DFT results

According to PBEsol, MnPd₁₀ (C2/m, #12) has a unit cell volume (Z = 2) of 318.0 Å³. At the r²SCAN level, NaCuS (P63/mmc) shows a volume of the conventional unit cell (Z = 2) of 106.0 Å³. According to r²SCAN, Zr₈Co₂NiPd (P422, #89) has a unit cell volume (Z = 1) of 224.4 Å³. According to r²SCAN, La4RuZn2 (C2/m) has a volume of the unit cell (14 atoms) of 363.9 Å³. At the r²SCAN level, LaYAg2 (P4/mmm) shows a cell volume V (4 atoms) of 102.6 Å³. At the r2SCAN+rVV10 level, Cu2CdSnTeS3 (Cm) shows a conventional cell volume (Z = 2) of 366.4 Å³. According to optPBE-vdW, Cd₂HgSeTe₂ (C2, #5) has a cell volume V (12 atoms) of 370.4 Å³. According to PBEsol, Ce₂HfN₂S₂ (I4/mmm, #139) has a unit cell volume (14 atoms) of 245.4 Å³. According to vdW-DF3-opt2, diopside (CaMgSi2O6) (C2/c) has a cell volume (Z = 4) of 441.2 Å³. At the r²SCAN level, Hf5ZrN3 (C2/m) shows a volume of the unit cell of 557.6 Å³, a number of formula units Z of 4 and a volume per atom of 15.49 Å³. According to r²SCAN, SnCdSTe (Pmmn, #59) has a volume of the conventional unit cell (Z = 2) of 211.4 Å³. At the r2SCAN+D3(BJ) level, SiCl₃ (R-3, #148) shows a unit cell volume (hexagonal axes) of 678.7 Å³ and a number of atoms in the cell of 24. At the r2SCAN+rVV10 level, SrLa₂Br₈ (C2/m, #12) shows a unit cell volume (Z = 2) of 720.5 Å³. At the r2SCAN+rVV10 level, pyrochlore Sc2Si2O7 (Fd-3m) shows a volume of the conventional unit cell of 796.4 Å³, a number of atoms in the cell of 88 and a volume per atom of 9.050 Å³. At the r2SCAN+rVV10 level, LiAcNI (R3m) shows a volume of the conventional unit cell (hexagonal axes) of 302.0 Å³ and a number of formula units Z of 3. At the PBEsol level, B2 HfPd shows a conventional cell volume of 35.30 Å³ and a number of atoms in the cell of 2.